DFT results

intermetallic Fe13Co2 (space group C2/m); HSE06; total spin moment per formula unit: 40.42 μB